Formula & Symmetry & Functional & max. thickness-shear k² [%] & Maximum e$_{31}$,f [C/m2] & max. energy harvesting FoM [GPa] \\
\hline
BaPdO$_{3}$ & P6$_{3}$mc & r²SCAN & 6.8 & 0.74 & 2.7 \\
Li$_{2}$PO$_{2}$N & Cmc2$_{1}$ & r²SCAN & 5.0 & 0.61 & 5.2 \\
ZrTa(PO$_{4}$)$_{3}$ & R3c & r²SCAN & 0.1 & 0.11 & 0.14 \\
SnTa$_{3}$(PO$_{4}$)$_{6}$ & R3 & PBEsol+U & 7.8 & 0.57 & 3.6 \\
CaCoRuO$_{6}$ & P312 & PBEsol+U & 3.1 & 0.90 & 3.6 \\
TiPtSi & F-43m & r²SCAN & 0.5 & 0.30 & 0.48 \\
Cu$_{2}$GaAlSe$_{2}$S$_{2}$ & C2 & r²SCAN & 0.1 & 0.08 & 0.1 \\
CaP$_{2}$N$_{4}$ & Cc & r²SCAN & 21.8 & 1.54 & 23.0 \\
CeB$_{4}$O$_{6}$(OH)$_{2}$Cl & Cc & r2SCAN+U and HSE06 & 1.4 & 0.22 & 0.69 \\
BaLa2S4 & I-42d & r2SCAN+rVV10 and r2SCAN & 2.2 & 0.45 & 1.1 \\
ZrS2 & P63mc & r2SCAN+rVV10 and r2SCAN & 0.2 & 0.09 & 0 \\
Cd2SeS & P-4m2 & r2SCAN+rVV10 and r2SCAN & 3.8 & 0.31 & 1.2 \\
Mg$_{2}$HgZnSe$_{4}$ & I-42m & r2SCAN+rVV10 and r2SCAN & 2.2 & 0.25 & 0.7 \\
RbGeBr$_{3}$ & Pna2$_{1}$ & r2SCAN+rVV10 and r2SCAN & 3.8 & 0.08 & 0.07 \\
alpha-quartz GeO$_{2}$ & - & r²SCAN & 6.8 & 0.44 & 3.6 \\
Cu2WTe4 & I-42m & r2SCAN+rVV10 and r2SCAN & 0.4 & 0.08 & 0.07 \\